First-principles data

Crystal, Symmetry, Case, Functional, Result
ordered W0.5Mo0.5Si2, C2/m, -, PBEsol, density of states within about 0.4 eV of the Fermi level 0.123 states/eV per atom
Mg2VN3, Cmc21, -, evGW0, calculated band gap 3.7 eV
Ni2Lu7Te2, Imm2, -, PBE, density 9.75 g/cm³; energy above competing phases -14 meV/atom; cohesive energy 4.60 eV/atom; states at Fermi level 0.84 per eV per atom
SnLuNa, Pnma, -, r2SCAN, density 5.92 g/cm³; energy above competing phases 111 meV/atom; cohesive energy 3.29 eV/atom
Zr3O4TeS, I4mm, -, r²SCAN+rVV10, calculated band gap 1.0 eV
W4Nb, I4/mmm, "neutral niobium vacancy defect, 25-atom cell, Nb-rich growth conditions", PBEsol, formation energy 4.9 eV
Ge5Te4I2, Cm, -, a switching path, ideal switching field 1.6 MV/cm
W3Ta, Pm-3m, -, r2SCAN, lowest optical phonon at the zone centre (negative if imaginary) 94.41 cm⁻¹